First-principles data

With r²SCAN+rVV10, we obtain for NbBa₃NaS₆ in R-3c an energy above the ground-state hull of 0.0 meV atom⁻¹, an atomization energy per atom of 4.96 eV atom⁻¹ and a crystal density of 4.16 g/cm3.